LaAgAl3 (Cmcm) was studied in r2SCAN, where its CIELAB lightness L* equals 80, its color coordinate a* equals 1, its b* (CIELAB color) equals 3 and its chroma (C*_ab) equals 3. the Y-Rh-Pt compound YRhPt4 (Cmmm, no. 65) was studied in r2SCAN, where its CIELAB lightness L* equals 83, its color coordinate a* equals 2, its b* (CIELAB color) equals 2 and its chroma (C*_ab) equals 3. Within r2SCAN, scandium ruthenium gallium boride (Sc2Ru5GaB2) (P4/mbm, no. 127) is found to have a CIELAB lightness L* of 69, a color coordinate a* of 9, a b* (CIELAB color) of -3 and a chroma (C*_ab) of 10. Within r2SCAN, ordered Ba0.75Sr0.25 (P4/mmm, no. 123) is found to have a CIELAB lightness L* of 77, a color coordinate a* of 1, a b* (CIELAB color) of 5 and a chroma (C*_ab) of 5. Within r2SCAN, Ti2GeC MAX phase is found to have a CIELAB lightness L* of 75, a color coordinate a* of -1, a b* (CIELAB color) of 1 and a chroma (C*_ab) of 2. Within r2SCAN, LaZnGe (P63/mmc) is found to have a CIELAB lightness L* of 74, a color coordinate a* of 5, a b* (CIELAB color) of 2 and a chroma (C*_ab) of 5. manganese iron germanide (MnFe6Ge) (P-6m2, no. 187) was studied in r2SCAN, where its CIELAB lightness L* equals 82, its color coordinate a* equals -2, its b* (CIELAB color) equals 0.00 and its chroma (C*_ab) equals 2. barium titanium oxide (Ba2Ti2O5) (Pmmm, no. 47) was studied in r2SCAN+U, where its CIELAB lightness L* equals 45, its color coordinate a* equals -7, its b* (CIELAB color) equals -4 and its chroma (C*_ab) equals 9. Tc3Pt (P63/mmc) was studied in r2SCAN, where its CIELAB lightness L* equals 84, its color coordinate a* equals 0.00, its b* (CIELAB color) equals -4 and its chroma (C*_ab) equals 4. Sr2La4Sb3N2 (I4/mmm, no. 139) was studied in r2SCAN+rVV10, where its CIELAB lightness L* equals 63, its color coordinate a* equals 3, its b* (CIELAB color) equals -8 and its chroma (C*_ab) equals 8. Within r2SCAN, the Rh-Pt-Zn compound Rh2PtZn8 (Immm, no. 71) is found to have a CIELAB lightness L* of 80, a color coordinate a* of -2, a b* (CIELAB color) of 6 and a chroma (C*_ab) of 6. Within r2SCAN, Rh3Pd2Ga3 (Immm) is found to have a CIELAB lightness L* of 80, a color coordinate a* of 0.00, a b* (CIELAB color) of 7 and a chroma (C*_ab) of 7. Within r2SCAN, Pd6Zn2Bi (C2/m) is found to have a CIELAB lightness L* of 83, a color coordinate a* of 1, a b* (CIELAB color) of 6 and a chroma (C*_ab) of 6. Within r2SCAN, Sc3SiC3 (Cmcm, no. 63) is found to have a CIELAB lightness L* of 67, a color coordinate a* of -2, a b* (CIELAB color) of 1 and a chroma (C*_ab) of 3. the Ba-Sr-Pd-Bi compound Ba2SrPd4Bi3 (P-4m2, no. 115) was studied in r2SCAN+rVV10, where its CIELAB lightness L* equals 69, its color coordinate a* equals 5, its b* (CIELAB color) equals -4 and its chroma (C*_ab) equals 7. the Ba-Pd compound BaPd5 (P6/mmm, no. 191) was studied in r2SCAN, where its CIELAB lightness L* equals 79, its color coordinate a* equals 4, its b* (CIELAB color) equals 0.00 and its chroma (C*_ab) equals 4.